Calculated properties

crystal, functional, conventional cell volume (Z = 4) [Å³], volume per atom [Å³]
orthorhombic lanthanum lutetium oxide, MACE-MPA-0+D3(BJ) (machine-learned potential), 286.9, 14.34